{"compound": "Au5W", "space_group": "P2/m, #10", "method": "EAM (force field)", "remark": "doubtful: it relaxed to a cell whose proportions differ from the given one's by over 8%", "volume of the conventional unit cell [Å³]": 103.9, "number of formula units Z": 1}
{"compound": "P2O5", "space_group": "C2, #5", "method": "DFT-r2SCAN", "conventional cell volume [Å³]": 174.0, "number of formula units Z": 2}